Calculated properties

r2SCAN meta-GGA gives a vacant O site (VO) in a-ZrO$_{2}$ (site-averaged) (remark: the same calculation in HSE06 failed its lab check; a learned potential made the glass) a (1-/2+) level relative to the valence band maximum of 3.57 eV and a (2-/1+) level relative to the valence band maximum of 3.77 eV.